{"compound": "BiCoLa2Zn", "space_group": "P4/mmm", "method": "r²SCAN+rVV10", "stiffness matrix element C11 [GPa]": 102, "stiffness matrix element C12 [GPa]": 47.9, "stiffness matrix element C13 [GPa]": 33.8, "stiffness matrix element C33 [GPa]": 167, "stiffness matrix element C44 [GPa]": 31.3, "stiffness matrix element C66 [GPa]": 32.2}
{"compound": "Ni8Ge2P", "space_group": "Immm", "method": "DFT (r2SCAN)", "mean atomic volume [A^3/atom]": 11.3}
{"compound": "Ca2Pd2Si", "space_group": "Fdd2", "method": "DFT (r2SCAN)", "ρ × λ (worst axis) [×10⁻¹⁶ Ω m²]": 101}
{"compound": "Cl6NbRb2", "space_group": "Fm-3m", "system": "O-on-Cl substitution (OCl), 1 in 24", "method": "SevenNet-l3i5 (machine-learned potential)", "substitution energy [eV]": -1.40}
{"compound": "Cu2SSeTeZr", "space_group": "C2/m", "method": "r²SCAN shifted to the HSE06 gap", "long-wavelength limit of the optical refractive index n_∞": 3.33, "ion-clamped dielectric constant": 11.1, "RI at 589 nm": 3.47, "optical anisotropy Δn in the long-wavelength limit": 0.661, "birefringence at 589 nm": 0.800, "direct absorption onset at α = 1 μm⁻¹ [eV]": 0.84}
{"compound": "PtCrTaO6", "space_group": "P42nm", "method": "r²SCAN+U", "magnitude of the Ta quadrupole coupling constant [MHz]": 1053, "Ta NQR frequency ν_NQR (highest line) [MHz]": 213}
{"compound": "cristobalite-type boron arsenate(112)", "system": "O-terminated, with 2 O beneath, from the bulk band edges", "method": "DFT (r2SCAN)", "surface ionization energy [eV]": 10.20}
{"compound": "PdRu2Y3", "space_group": "P4/mmm", "method": "DFT (r2SCAN)", "density of states at the Fermi level [per eV per atom]": 0.38}
{"compound": "Ba20IrO48Ru11", "space_group": "Pm", "system": "Ir-193 Mossbauer data", "method": "DFT (r2SCAN)", "Ir isomer shift δ (vs. Ir metal) [mm/s]": -0.75}
{"compound": "sodium dizirconium tris(phosphate)", "space_group": "R-3c", "method": "DFT (r2SCAN)", "d_NN(P–O) [angstrom]": 1.53, "d_NN(Zr–O) [angstrom]": 2.05, "d_NN(Na–O) [angstrom]": 2.53}
{"compound": "CdGaMg", "space_group": "Pnma", "method": "r²SCAN+rVV10", "net magnetization [μB per atom]": 0.00}
{"compound": "CaLaPt10", "space_group": "Pmmm", "method": "DFT (r2SCAN)", "unscreened intraband plasma energy [eV]": 4.98, "lowest of the three principal unscreened plasma energies [eV]": 4.37, "−ε_1/ε_2 at 633 nm": 0.41, "solar energy absorption of an opaque layer [%]": 33, "visible light transmission (VLT) through a 10 nm film [%]": 21, "width of the hyperbolic region [eV]": 0.00}
{"compound": "BaLaN4", "space_group": "C2", "method": "DFT (PBEsol)", "lowest optical phonon frequency at Γ (imaginary shown as negative) [cm^-1]": 99.24, "λ": 0.415, "electron MFP at 300 K [nm]": 5.724}
{"compound": "Ca4N4Si(100)", "space_group": "P21/c", "system": "Ca-terminated, with N beneath", "method": "DFT (r2SCAN)", "γ_surf [J/m^2]": 1.24}
{"compound": "GeMgS3", "space_group": "C2/m", "method": "r²SCAN+rVV10 shifted to the HSE06 gap", "long-wavelength limit of the optical refractive index n_∞": 2.29, "ion-clamped dielectric constant": 5.24, "RI at 589 nm": 2.40, "optical anisotropy Δn in the long-wavelength limit": 0.020, "birefringence at 589 nm": 0.029, "V-number": 15}
{"compound": "Br6Ge2Sn", "space_group": "P-3m1", "method": "r²SCAN + spin-orbit coupling", "spin splitting of the valence band [meV]": 0.00, "k-linear spin-splitting coefficient of the valence band [eV Å]": 0.00, "energy separation of the spin-split conduction bands [meV]": 0.00, "coefficient α of the linear-in-k spin splitting in the conduction band [eV Å]": 0.00}
{"compound": "B2Fe5Ti2V", "space_group": "P4/mbm", "method": "DFT (r2SCAN)", "electric field gradient V_zz at Ti [×10²¹ V/m²]": -1.47, "quadrupole asymmetry parameter for titanium": 0.32, "magnitude of the Ti quadrupole coupling constant [MHz]": 8.76, "Ti NQR frequency ν_NQR (highest line) [MHz]": 1.86, "electric field gradient V_zz at V [×10²¹ V/m²]": -1.11, "quadrupole asymmetry parameter for vanadium": 0.00}
{"compound": "Li4Mn5O10", "space_group": "P-1", "method": "hybrid DFT (HSE06)", "largest absolute integrated magnetization in any Mn atomic sphere [μB]": 3.29}
{"compound": "H2O5Si2", "space_group": "C2", "measured": "H2O5Si2 (phase not stated): formation enthalpy = -499.2 kcal/mol (298 K)", "method": "r²SCAN+rVV10", "enthalpy of formation [eV/atom]": -2.36}
{"compound": "Ba2InPd3Sn4", "space_group": "P-4m2", "method": "DFT (r2SCAN)", "color coordinate L*": 77, "CIELAB a*": 2, "b* coordinate in CIELAB colour space": 9, "C*": 9}
{"compound": "BaNiPuSe3", "space_group": "Cmcm", "method": "r²SCAN+rVV10", "saturation magnetisation μ_0M_s [T]": 0.31, "DOS spin polarization at E_F [%]": 100}
{"compound": "AlGaInKS4", "space_group": "C2/c", "method": "HSEsol", "calculated minimum direct energy gap [eV]": 2.35, "volumetric mass density [g cm⁻³]": 3.23, "formation energy with respect to competing phases [meV atom⁻¹]": 39}
{"compound": "Cl2F4RuTl2", "space_group": "P-1", "method": "r²SCAN shifted to the HSE06 gap", "n at 589 nm along the indicatrix axis 59° from the crystallographic c axis": 1.66, "index of refraction at 589 nm along a principal axis tilted 6° from b": 1.86, "refractive index at 589 nm in a direction 21° from the a axis": 1.90}
{"compound": "C22H32N2NiO10", "space_group": "P1", "method": "hybrid DFT (HSE06)", "calculated minimum direct energy gap [eV]": 4.55}